[LDA] AuSnBi in P3m1, trigonal: density of states N(E) averaged over approximately EF ± 0.2 eV = 0.453 states/eV per atom, average Fermi velocity = 11.05 10⁵ m/s
[r²SCAN] ScZn₂Ge₂ in Cmcm, orthorhombic: C44 = 63.7 GPa, C55 = 65.6 GPa, C66 = 66.5 GPa
[HSE] rutile (titanium dioxide), vanadium-on-Ti substitution: 0–0 transition energy for electron capture starting from charge state +1 = 1.88 eV, lattice reorganization energy λ (e⁻ capture, initial q = +1) = 1.22 eV, average phonon energy ⟨ħω⟩ for electron trapping at a defect of charge +1 = 79 meV, lower bound on the electron–phonon coupling strength (Huang–Rhys S) for electron capture at defect charge +1 = 15.4, classical NMP barrier (e⁻ capture, initial charge state +1) = 0.09 eV
[HSE] BaCuGe₃ in I4mm, tetragonal: lowest q = 0 optical phonon frequency ν_opt (minus sign if imaginary) = 97.65 cm⁻¹
[HSE] PbSnSSe in Cm, (010) surface, 6.3 Å film: conduction band minimum below the vacuum level = 3.99 eV
[HSE06+BSE] chlorogermane (GeH₃Cl) in Cmc2₁, orthorhombic: Eb^exc of the direct-exciton ground state = 1.543 eV, lowest optically allowed excitonic transition energy = 4.736 eV, n_BSE(589 nm) = 1.788
[a fit to the RPA's screening (on r2SCAN's bands)] Ge₈Se₇S in P1̄, triclinic: range-separation parameter μ = 1.22 Å⁻¹
[r2SCAN+rVV10 with HSE06 band edges] Ga4GeSb2Te in I-42m, Cr on Ga's site: 0–0 transition energy for electron capture starting from charge state 0 = 0.47 eV, lattice reorganization energy λ (e⁻ capture, initial q = 0) = 0.13 eV, average phonon energy ⟨ħω⟩ for electron trapping at a defect of charge 0 = 18 meV, lower bound on the electron–phonon coupling strength (Huang–Rhys S) for electron capture at defect charge 0 = 7.4, classical NMP barrier (e⁻ capture, initial charge state 0) = 0.21 eV, emission peak energy for radiative electron capture in charge state 0 = 0.33 eV
[HSE] FeH₂Br₅ in P2₁/m, monoclinic: theoretical minimum direct band gap = 2.56 eV
[r2SCAN with HSE06 band edges] HfB₂/AlGaAs₂ (001) metal-semiconductor junction (remark: this method failed a lab check: a barrier's change between two contacts on one III–V crystal; this method failed a lab check: a barrier's change between two nitrides or other such compounds on Si or Ge): Schottky barrier height for electrons = 0.59 eV, Schottky barrier height for holes = 1.15 eV
[r2SCAN+rVV10] Ag₅Te₃ in I4/mcm, tetragonal: energy width ΔE of the hyperbolic window = 0.33 eV, mean imaginary part of the interband dielectric function from 800 to 2500 nm = 2.1
[GGA-PBEsol] Mg2CdZn2S5 in I-4m2: ΘD (elastic) = 303.5 K
[r²SCAN] Zr₂PdGa in P4/mmm, tetragonal: interband part of Im ε(ω) at a photon energy of 0.5 eV = 82, interband part of Im ε(ω) at a photon energy of 0.75 eV = 66, interband part of Im ε(ω) at a photon energy of 1 eV = 42, interband part of Im ε(ω) at a photon energy of 1.25 eV = 29, interband part of Im ε(ω) at a photon energy of 1.5 eV = 19, interband part of Im ε(ω) at a photon energy of 2 eV = 12
[r2SCAN+U (on a learned potential's structures, which DFT didn't relax again where its forces were small, with any size correction from that potential's own relaxations)] double perovskite Ba2NiMoO6 in Fm-3m: Em(V_O) along the lowest-barrier path = 1.48 eV
[GGA-PBEsol] RbRh₃O₆ in C2/m, monoclinic: theoretical bandgap energy = 0.00 eV
[r2SCAN+rVV10] Ba₃Ti₂S₇ in Cmmm, orthorhombic: 5p orbital population per Ba atom (occupied states) = 6.0, DOS-weighted average of E − E_VBM over occupied Ba 5p states = -12.48 eV, 3d orbital population per Ti atom (occupied states) = 2.7, 3p orbital population per S atom (occupied states) = 5.0, DOS-weighted average of E − E_VBM over occupied S 3p states = -2.27 eV
[HSE] CsAgRhF₆ in P312, trigonal: theoretical minimum direct band gap = 1.65 eV
[r²SCAN] Ti3Pt4As4 in I-42m: K0 = 141 GPa
[r2SCAN + spin-orbit coupling] Ba₃Al₄O₉ in P1̄, triclinic, mobile holes (h⁺) (remark: The holes are so heavy that they may hop rather than move in bands, which the calculation assumes): Seebeck coefficient α for a doping density of 1e+18/cm³ at 600 K = 775 μV/K, Seebeck coefficient α for a doping density of 1e+19/cm³ at 600 K = 577 μV/K, Seebeck coefficient α for a doping density of 1e+20/cm³ at 600 K = 378 μV/K, Seebeck coefficient α for a doping density of 1e+21/cm³ at 600 K = 183 μV/K
[r²SCAN] CsH2AsO4 in Fdd2: piezoelectric stress coefficient e33 maximized over crystal orientation = 0.04 C/m², max. longitudinal piezo coefficient d = 2.7 pC/N, absolute value of the hydrostatic piezoelectric modulus dh = 1.7 pC/N, largest longitudinal piezoelectric voltage constant = 49.9 mV m/N, maximum thickness-mode electromechanical coupling coefficient k_t² = 0.1 %, largest thickness-shear coupling k² = 0.7 %
[r²SCAN] HfTe in Pnma, orthorhombic: magnetization M = 0.00 μB per atom
[r2SCAN+rVV10] Tl₄S₃ in P2₁/c, monoclinic: C11 = 32.2 GPa, C12 = 21.7 GPa, C13 = 21.5 GPa, C22 = 55.3 GPa, C23 = 16.2 GPa, C33 = 51.0 GPa
[r²SCAN] Ta₄Ge in P2, monoclinic: crystal density = 15.08 g/cm^3, ΔE vs. competing phases = 59 meV/atom, E_coh = 7.35 eV atom⁻¹, density of states at the Fermi level = 0.65 per eV per atom
[r²SCAN] Ti₄Co₂Zn₅ in P2/m, monoclinic: average QTAIM charge of Ti = 1.25 e, average QTAIM charge of Co = -1.24 e, average QTAIM charge of Zn = -0.51 e
[HSE06@PBE] MgHg₂Zn₃S₆ in Cm, monoclinic: theoretical bandgap energy = 1.96 eV
[r2SCAN+rVV10] InGaN₂ (110) [wurtzite (10-10)] with a RuO₂ (101) overlayer (remark: this method failed a lab check: work of separation): W_sep = 1.29 J m-2
[r2SCAN with HSE06 band edges] scheelite-type zirconium silicate, Mn-on-Zr substitution (Mn_{Zr}): (-2/-1) defect level above the top of the valence band = 2.68 eV, (-2/-1) defect level below the bottom of the conduction band = 3.30 eV
[PBE0] wurtzite aluminum nitride in P6₃mc, hexagonal, defect pair of a Ga-on-Al substitution and the N self-interstitial (Ga_{Al}–Nᵢ): (+2/+3) defect level above the top of the valence band = 0.57 eV, (+1/+2) defect level above the top of the valence band = 1.08 eV, (0/+1) defect level above the top of the valence band = 2.67 eV, (-1/0) defect level above the top of the valence band = 3.07 eV, (-3/-1) defect level above the top of the valence band = 5.36 eV
[r2SCAN + spin-orbit coupling] Rh₂CrAl in P4/mmm, tetragonal: magnetocrystalline anisotropy constant = -0.72 MJ/m³, magneto-crystalline anisotropy energy E_MCA = -0.24 meV per magnetic atom
[r2SCAN shifted to the HSE06 gap] NaLiRuO₃ in C2/m, monoclinic: long-wavelength refractive index = 2.37, optical dielectric constant = 5.64, n at 589 nm = 3.11, birefringence in the long-wavelength limit = 0.634, optical anisotropy Δn (589 nm) = 1.848, direct absorption edge (α = 1 μm⁻¹) = 2.23 eV
[r²SCAN] SrNi₂Si₂ in Fddd, orthorhombic: Re εr at 633 nm wavelength = -3.8, optical dielectric constant (imaginary part, 633 nm) = 6.4
[r2SCAN with HSE06 band edges] zinc-blende ZnS in F-43m, Fe on Zn's site: PL band width W(300 K) for electron capture by the +1 state = 0.30 eV